Simulation summary

C-type O$_3$Y$_2$, (H$_{i}$ + H$_{i}$) complex | HSE06 (remark: shallow levels aren't counted) | highest stable charge state 2 e | minimum stable charge -2 e
Cl$_8$Co$_2$CsIn (R-3) | r2SCAN+U+rVV10 | zz component of the Cs electric-field-gradient tensor in its principal axis system 5.44 ×10²¹ V/m² | electric field gradient asymmetry η at the cesium nucleus 0.00 | absolute value of the nuclear quadrupole coupling constant of cesium 0.451 MHz | max. NQR freq. (Cs) 0.097 MHz | zz component of the Co electric-field-gradient tensor in its principal axis system 0.91 ×10²¹ V/m² | electric field gradient asymmetry η at the cobalt nucleus 0.00
ThZn$_4$ (I4/mmm), (001)-oriented surface, top layer Th, then Zn and, on the other side, top layer Zn, then 2 Zn | r²SCAN | mean specific surface energy 1.58 J/m^2 | tensile surface stress averaged over both faces and all in-plane directions 0.4 N/m
MnPdTe$_4$ (C2/m) | r2SCAN+rVV10 | ρ × λ (worst axis) 34.0 ×10⁻¹⁶ Ω m²
AlOPZn (P1) | r2SCAN+rVV10 | computed direct band gap 0.98 eV
Cu$_2$GeMgTe$_4$ (I-42m), P = 4 GPa | r²SCAN | ΔV/V -6.582 %
CoNiSn (F-43m) | PBEsol+DMFT (remark: not the ground state) | largest long-lived d-shell local moment in the paramagnetic state 1.063 μ_B | max. instantaneous d moment 1.661 μ_B | quasiparticle mass enhancement factor m*/m$_b$ 2.472
MnAl (Pnma) | r²SCAN | reflectivity at 450 nm 49 % | reflectivity at 550 nm 48 % | reflectivity at 633 nm 51 % | reflectivity at 650 nm 52 %
B$_2$Ba$_2$O$_6$V (C2/m) | r2SCAN+U | ΔE$_f$ -2.9 eV per atom
CaRhZn (Imma) | r²SCAN | density of electronic states at ε$_F$ 0.47 per eV per atom
Hg$_2$InSe (C2/m) | r2SCAN+rVV10 | number of 5d electrons per mercury atom in filled states 10 | E$_F$-referenced center of mass of the occupied Hg 5d partial DOS -6.96 eV | number of 5s electrons per indium atom in filled states 1.3 | E$_F$-referenced center of mass of the occupied In 5s partial DOS -5.58 eV | number of 5p electrons per indium atom in filled states 1.9 | number of 4p electrons per selenium atom in filled states 4.6
CdAlSbSe (R3m), electrons | HSE06 + SOC | Seebeck coefficient at 300 K and a carrier concentration of 1e+18 cm⁻³ -240 μV K⁻¹ | Seebeck coefficient at 300 K and a carrier concentration of 1e+19 cm⁻³ -87 μV K⁻¹ | Seebeck coefficient at 300 K and a carrier concentration of 1e+20 cm⁻³ -24 μV K⁻¹
Sc$_3$Se$_2$Si (Immm) | HSE06 | D(E) averaged from about 0.4 eV below to about 0.4 eV above E$_F$ 0.280 states/eV per atom
Al$_5$W (P6$_3$22), electron carriers | r2SCAN + SOC (remark: The undoped crystal's own electrons and holes change the coefficient by 10 μV/K or more up to 10²¹ per cm³ at 300 K, up to 10²¹ at 600 K and up to 10²¹ at 900 K, and the second set's often at heavier doping and lower temperature too. Those values hang on the overlap, and on giving electrons and holes the same relaxation time. HSE06 gives these bands no gap) | Seebeck coefficient at 900 K and a carrier concentration of 1e+18 cm⁻³ -5 μV K⁻¹ | Seebeck coefficient at 900 K and a carrier concentration of 1e+19 cm⁻³ -5 μV K⁻¹ | Seebeck coefficient at 900 K and a carrier concentration of 1e+20 cm⁻³ -5 μV K⁻¹ | Seebeck coefficient at 900 K and a carrier concentration of 1e+21 cm⁻³ -4 μV K⁻¹
CaCsH$_5$Rb$_2$ (Immm) | r2SCAN+U ΔSCF, scaled to measurement | est. first 4f-to-5d transition energy of Ce(III) in absorption 2.16 eV
Hg$_2$Yb (P6/mmm), (10-10)-oriented surface | r²SCAN | E$_{vac}$ − E$_F$ 3.9 eV
MgMoN$_2$ (P6$_3$/mmc) | r²SCAN | Fröhlich coupling constant α for holes 0.288 | binding energy of the hole polaron 20 meV | polaron-renormalized hole effective mass 0.45 m0
Cd$_3$MgO$_4$ (P-43m), N$_{O}$ defect, under the most favorable growth conditions for the defect | r2SCAN with HSE06 band edges | formation energy at the VBM for charge state +2 1.80 eV | formation energy at the VBM for charge state +1 2.44 eV | formation energy at the VBM for charge state 0 3.38 eV | formation energy at the VBM for charge state -1 5.20 eV
Co$_3$Ni (Cmmm) | r2SCAN + SOC | orbital magnetic moment of nickel with spins along the a axis 0.043 μ_B
Ag$_3$RbSSe (C2/m) | r2SCAN shifted to the HSE06 gap | computed onset–gap separation (E$_{onset}$ − E$_{gap}$) 0.06 eV | threshold energy for direct absorption of 10 per micrometer 2.26 eV | 589 nm absorption coefficient due to k-conserving transitions 7.8 per μm | limiting efficiency of a 0.5-micrometre-thick solar cell based on the direct absorption spectrum 28.1 %
CrCuSrTe$_3$ (P2$_1$/m) | r2SCAN+rVV10 | zz component of the Sr electric-field-gradient tensor in its principal axis system 2.24 ×10²¹ V/m² | electric field gradient asymmetry η at the strontium nucleus 0.00 | absolute value of the nuclear quadrupole coupling constant of strontium 16.5 MHz | max. NQR freq. (Sr) 2.75 MHz | zz component of the Cu electric-field-gradient tensor in its principal axis system 1.60 ×10²¹ V/m² | electric field gradient asymmetry η at the copper nucleus 0.71
D03 AlCu$_3$, (100)-oriented surface, top layer half a layer of Cu, then CuAl | r²SCAN | specific surface energy 1.9 J/m^2
rhombohedral Bi$_2$Se$_3$ | r2SCAN+rVV10 and r2SCAN | dimensionless Fröhlich coupling strength for electrons 0.483 | E$_b$ (electron polaron) 9.0 meV | electron polaron effective mass 0.17 m0 | Fröhlich coupling constant α for holes 0.654 | binding energy of the hole polaron 12 meV | polaron-renormalized hole effective mass 0.34 m0
Cs$_3$O$_6$Sr$_2$U (C2/m) | r2SCAN+U | number of 2p electrons per oxygen atom in filled states 5.1 | mean energy of the filled oxygen 2p states measured from the valence band edge -2.48 eV